AgCuTi₂ (P3m1) by PBE (remark: doubtful: it includes the strain energy of another functional's geometry) → formation energy per atom 0.09 eV/atom
Ta₃W₂C₄ (P3̄m1) by r2SCAN → volume per atom 11.6 Å^3/atom
SrLaO₂F (P3m1) by HSE06 → calculated smallest direct gap 5.61 eV, crystallographic density D_x 5.43 g/cm³, E_hull (compound itself excluded from the hull) 76 meV/atom
NaCdIn₂ (Cmcm) by r²SCAN+rVV10 → formation energy per atom -0.17 eV/atom
Si(111) terminated with 2/3 CH₃ and 1/3 H under +2.5% strain by PBEsol → surface grafting energy 0.230 eV per site
RbCuCrF6 (I-4m2) by r²SCAN+U → largest atom-resolved magnetic moment 2.42 μ_B, net magnetization 0.00 T, magnetic energy difference ΔE = E_other − E_FM (lowest-energy other order) -1.5 meV per magnetic atom
NaCaGa₂Sn₂ (P6₃/mmc) by r2SCAN → volume per atom 26.5 Å^3/atom
Li6Au7Al16 (Fm-3m), wavelength: 633, thickness: 10 by PBEsol → minimum plasma energy over polarizations 3.13 eV, plasma frequency anisotropy ω_p,mid/ω_p,max along the principal axes 1, reflectance at 633 nm 59 %, −Re(ε)/Im(ε) at a wavelength of 633 nm 0.00, perceptual lightness L* 83, redness (a*) 0.00
Tl₂Au₃Se₂Br (C2/m) by r²SCAN+rVV10 → volume per atom 28.6 Å^3/atom
cubic CdF₂, external pressure of 5 GPa by LDA → hole effective mass (harmonic mean over directions) 2.859 m_e
ThBe₂B₆ (Immm) by r2SCAN → compression modulus 195 GPa
NaLa₃I₄ (P3̄m1) by r²SCAN+rVV10 → volume per atom 32.4 Å^3/atom
SmGaSb₂ (C222₁) by r2SCAN → formation energy per atom -0.75 eV/atom
Ru₇Co (Amm2), under uniaxial strain of -1% in the [001] direction by PET-OMat-S (machine-learned potential) → volume per atom 13.3 Å^3/atom
Pb2TeS (R-3m), (11-20) surface, 6.5 Å film by HSE06 → calculated band-gap energy 0.24 eV
PbMgGe2O6 (P-3) by r²SCAN+rVV10 → net magnetic moment μ 0.00 μB/atom